DFT results

Pb₄Al₆O₁₂Te (space group I4̄3m, #217) / DFT-r2SCAN / unit cell volume (Z = 2) 833.5 Å³ / volume per atom 18.12 Å³
SrTaNO₂ (space group I4cm, #108) / DFT-HSE06 / unit cell volume 262.8 Å³ / number of atoms in the cell 20
TiPtAuZn (space group F4̄3m, #216) / DFT-r2SCAN / unit cell volume (Z = 4) 249.1 Å³ / volume per atom 15.57 Å³
AlN (space group P6₃/mmc, #194) / DFT (LDA) / unit cell volume 33.12 Å³ / number of atoms in the cell 4 / volume per atom 8.279 Å³